Simulation summary

HfZrTaS6 (P312), sheet, 2 layers by r2SCAN+D3(BJ) -> cleavage energy Ecl 0.4 J/m²
monoclinic Al3 B5 N5 P3 (Cm), atomically thin sheet, 1 monolayer by r2SCAN+D3(BJ) -> cleavage energy Ecl 0.4 J/m²
monoclinic As1 Sb1 Te3 (C2/m), atomically thin sheet, 1 monolayer by r2SCAN+D3(BJ) -> cleavage energy Ecl 0.4 J/m²
NbW4S10 (Cm), sheet, 2 layers by rVV10 -> cleavage energy Ecl 0.5 J/m²